Calculated properties

With r²SCAN, we obtain for Nb$_{2}$Ni$_{3}$S$_{8}$ (Pbam) a unit cell volume of 491.7 Å³, a number of formula units Z of 2 and a volume per atom of 18.91 Å³.

With PET-MAD-S 1.6 (machine-learned potential), we obtain for Pd7In (I4/mmm) a unit cell volume (16 atoms) of 246.6 Å³.

Calculations on In$_{3}$Ga$_{2}$P$_{4}$Sb (R3m) with N12 yield a unit cell volume (hexagonal axes) of 736.6 Å³ and a number of formula units Z of 3.

Calculations on LaZnTl (P63/mmc) with r²SCAN yield a unit cell volume of 157.9 Å³ and a number of atoms in the cell of 6.

With r²SCAN, we obtain for Sr$_{4}$Pd$_{2}$Pt (R$\bar{3}$m) a unit cell volume (hexagonal axes) of 612.4 Å³ and a number of formula units Z of 3.

With r²SCAN+rVV10, we obtain for B$_{3}$ON$_{2}$F (P2$_{1}$/c) a unit cell volume of 273.0 Å³ and a number of atoms in the cell of 28.

With PBE+D3, we obtain for LaB4 (P4/mbm) a unit cell volume of 218.2 Å³ and a number of atoms in the cell of 20.

With r²SCAN, we obtain for Cd$_{2}$Zn$_{2}$SeTe$_{3}$ (Amm2) a unit cell volume of 483.3 Å³ and a number of atoms in the cell of 16.

Calculations on Mn$_{6}$Fe$_{3}$Co$_{2}$Ni (Cc) with MACE-MPA-0 (machine-learned potential) yield a unit cell volume (Z = 4) of 511.5 Å³ and a volume per atom of 10.66 Å³.

With LDA, we obtain for chromium(VI) fluoride (R$\bar{3}$) a unit cell volume (hexagonal axes, 21 atoms) of 226.4 Å³.

With vdW-DF-cx, we obtain for Heusler Co$_{2}$TiSi a unit cell volume (Z = 4) of 184.8 Å³.

With r²SCAN, we obtain for BaCu$_{2}$ (P6/mmm) a unit cell volume (Z = 1) of 73.62 Å³.

With r²SCANh, we obtain for ordered Sc$_{0.125}$Ga$_{0.875}$N (Cm) a unit cell volume (32 atoms) of 373.1 Å³.

Calculations on BC$_{2}$N (Amm2) with GGA-PBE yield a unit cell volume (Z = 2) of 90.48 Å³ and a volume per atom of 11.31 Å³.

Calculations on Ag$_{2}$TeS$_{3}$ (Cc) with HSE06 yield a unit cell volume of 584.9 Å³, a number of formula units Z of 4 and a volume per atom of 24.37 Å³.

With GGA-PBE, we obtain for Fe$_{2}$Ga (I4/mcm) a unit cell volume of 157.3 Å³ and a number of atoms in the cell of 12.

Calculations on H$_{2}$Te$_{2}$O$_{3}$F$_{4}$ (Fdd2) with r²SCAN+rVV10 yield a unit cell volume of 1117 Å³ and a number of formula units Z of 8.

With HSE06, we obtain for zinc telluride a unit cell volume of 232.1 Å³ and a number of formula units Z of 4.

Calculations on rutile tungsten(IV) oxide with r²SCAN yield a unit cell volume of 66.60 Å³, a number of atoms in the cell of 6 and a volume per atom of 11.10 Å³.

Calculations on Ti$_{2}$Ru$_{2}$NiCuAl$_{2}$ (P$\bar{4}$m2) with GGA-PBEsol yield a unit cell volume of 106.4 Å³ and a number of formula units Z of 1.

With r²SCAN, we obtain for PbTaS$_{2}$ (P6$_{3}$/mmc) a unit cell volume of 176.2 Å³ and a number of atoms in the cell of 8.

With r²SCAN, we obtain for ZrFe$_{4}$In (F$\bar{4}$3m) a unit cell volume (24 atoms) of 354.5 Å³ and a volume per atom of 14.77 Å³.

Calculations on YSb(BF$_{4}$)$_{2}$F$_{6}$ (C222$_{1}$) with r²SCAN yield a unit cell volume (Z = 4) of 1215 Å³.

Calculations on LiMnO2 (Fddd) with GGA-PBEsol yield a unit cell volume of 576.3 Å³, a number of formula units Z of 16 and a volume per atom of 9.005 Å³.

Calculations on CsYFeCl$_{6}$ (C2) with r²SCAN+U+rVV10 yield a unit cell volume of 590.8 Å³ and a number of atoms in the cell of 18.

With HSE06, we obtain for Ni$_{2}$Mo$_{3}$O$_{8}$ (P6$_{3}$mc) a unit cell volume (26 atoms) of 281.1 Å³.

With r²SCAN+rVV10, we obtain for MoCu2 (C2/c) a unit cell volume (12 atoms) of 154.4 Å³ and a volume per atom of 12.87 Å³.

Calculations on CsPbBr$_{2}$Cl (P4/mmm) with r²SCAN yield a unit cell volume (5 atoms) of 200.7 Å³.

With r²SCAN, we obtain for ordered Mg$_{0.75}$Cd$_{0.25}$S (P$\bar{4}$m2) a unit cell volume (8 atoms) of 186.7 Å³.

Calculations on Pt$_{12}$PdAu$_{2}$ (C2/m) with SevenNet-l3i5 (machine-learned potential) yield a unit cell volume of 480.0 Å³, a number of formula units Z of 2 and a volume per atom of 16.00 Å³.

Calculations on WAl$_{2}$ (Fmmm) with GGA-PBEsol yield a unit cell volume of 181.3 Å³ and a number of formula units Z of 4.

With r²SCAN+rVV10, we obtain for ScGeS$_{3}$ (P$\bar{3}$1m) a unit cell volume (Z = 2) of 219.9 Å³ and a volume per atom of 21.99 Å³.